With r2SCAN meta-GGA, we obtain for Pd2O3 (C2/m) a formation energy per atom of -0.5 eV atom⁻¹.